Simulation summary

crystal & space group & system & functional & remark & result \\
\hline
CuCoY$_{4}$S$_{2}$ & Amm2 & - & LDA & doubtful: it includes the strain energy of another functional's geometry & formation energy per atom -1.23 eV/atom \\
CdPb4SeTe4 & Imm2 & - & SG4 & doubtful & electron effective mass m* 0.21 m_0 \\
CuZn2SnSe4 & I-42m & - & r2SCAN+rVV10 & - & Zn NQCC (absolute value) 2.81 MHz; Zn NQR frequency ν$_{NQR}$ (highest line) 0.844 MHz; electric field gradient V$_{zz}$ at Sn -2.48 ×10²¹ V/m²; asymmetry parameter of the electric field gradient at Sn 0.00; electric field gradient V$_{zz}$ at Se 10.5 ×10²¹ V/m²; asymmetry parameter of the electric field gradient at Se 0.77 \\
IrMn$_{3}$Zr$_{2}$ & R$\bar{3}$m & - & r2SCAN & - & K$_{0}$ 128 GPa \\
GaAgTeSe & Cc & Mg-for-Ga substitution, in the growth limit that most favours this defect & r2SCAN+rVV10 with HSE06 band edges & - & ΔH$_{f}$ (E$_{F}$ = E$_{VBM}$ + E$_{g}$/2) 0.63 eV \\
ZnPd$_{2}$La & R$\bar{3}$m & - & r2SCAN & - & nearest-neighbour Pd–Zn distance 2.61 Å; nearest-neighbour La–Pd distance 3.08 Å \\
Sr$_{3}$As$_{2}$ & I$\bar{4}$2d & - & r2SCAN+rVV10 & - & energy offset between the first and second valence bands 0.00 eV \\
ScCe$_{3}$Rb$_{4}$Te$_{8}$ & R$\bar{3}$m & - & r2SCAN+rVV10 & - & cell volume per atom 38.3 Å3/atom \\
Ga$_{3}$CrMg$_{2}$ & Cmcm & - & r2SCAN & - & g(E$_{F}$) 0.26 per eV per atom \\
ZrOTe & P4/nmm & - & an optimally tuned hybrid (PBE-based) & - & tuned SR EXX fraction 27.0 %; quadratic spread of the Wannier function used to tune the functional 3.30 Å² \\
CdMgTe$_{2}$ & Pmn2$_{1}$ & F-for-Te substitution, 2a site (0, 0.08, 0.37), most favorable growth conditions for the defect & r2SCAN+rVV10 with HSE06 band edges & - & formation energy E$_{f}$ of the defect with charge +1 for a Fermi level at the top of the valence band 0.69 eV; formation energy E$_{f}$ of the defect with charge -1 for a Fermi level at the top of the valence band 3.76 eV \\
α-Li$_{3}$BO$_{3}$ & - & hole-type charge carriers & r2SCAN with spin–orbit coupling & - & maximum PF/τ at 300 K 9.3 ×10¹⁰ W/(m K² s); maximum PF/τ at 600 K 13 ×10¹⁰ W/(m K² s); maximum PF/τ at 900 K 13 ×10¹⁰ W/(m K² s) \\
Ba3Sn2 & P43212 & Ga on Sn's site, in the growth that favours it most & r2SCAN with HSE06 band edges & - & formation energy E$_{f}$ of the defect with charge +1 for a Fermi level at the top of the valence band 0.44 eV; formation energy E$_{f}$ of the defect with charge 0 for a Fermi level at the top of the valence band 0.72 eV; formation energy E$_{f}$ of the defect with charge -1 for a Fermi level at the top of the valence band 1.17 eV \\
CH$_{3}$SiNO & Pnma & +1% biaxial strain parallel to (001) & r2SCAN & - & theoretical bandgap energy 6.28 eV \\
SnFrS$_{3}$ & P$\bar{1}$ & - & r2SCAN+rVV10 & - & mean Bader atomic volume of francium 42.6 Å3; mean Bader atomic volume of tin 16.7 Å3; mean Bader atomic volume of sulfur 32.1 Å3 \\
Hf$_{3}$Mn$_{2}$Si$_{4}$ & C2/m & +2.25% biaxial strain parallel to (001) & PET-OMAD-S (machine-learned potential) & - & cell volume per atom 15.4 Å3/atom \\
K3Pr2PmO6 & C2/m & - & r2SCAN & - & formation energy per atom -2.81 eV/atom \\
Zn$_{4}$AuNi$_{2}$ & I4/mmm & - & r2SCAN & elastically unstable & volumetric mass density 9.56 g cm⁻³ \\
Sn$_{3}$Pd$_{4}$Ba$_{2}$Sb & P$\bar{4}$m2 & - & r2SCAN & - & resistivity–mean free path product along the worst axis 59.1 ×10⁻¹⁶ Ω m² \\
TcO2 & P21/c & - & r2SCAN shifted to the HSE06 gap & - & theoretical absorption onset relative to the band gap 0.05 eV; energy at which direct absorption first reaches 10 per micrometre 1.90 eV; α$_{dir}$(589 nm) 16 per μm; theoretical maximum power conversion efficiency of a 0.5 μm thick solar cell from direct absorption 25.8 % \\
PuPoO$_{4}$ & I4$_{1}$/amd & - & r2SCAN & - & net spin moment 0.00 μB per atom \\
CrPb$_{3}$O$_{6}$ & Cmc2$_{1}$ & - & r2SCAN+rVV10 & - & theoretical E$_{g}$^dir 1.52 eV; theoretical band gap with SOC 1.52 eV \\
Nd$_{3}$NaGeS$_{7}$ & P6$_{3}$ & - & r2SCAN & - & m$_{h}$ (∥ ab) 1.8 m_0; hole effective mass along the c axis 1.5 m_0 \\
RhSrNaH$_{6}$ & F$\bar{4}$3m & at a temperature of 300 K & r2SCAN & - & phonon thermal conductivity 4.0 W/m·K; lattice thermal conductivity κ$_{pure}$ of isotopically pure material 4.0 W/m·K; phonon thermal conductivity κ$_{ph}$ in grains of size 100 nm 2.8 W/m·K; thermal diffusivity α (lattice only) 2.2 mm²/s; isochoric volumetric heat capacity 1.81 MJ/(m³ K) \\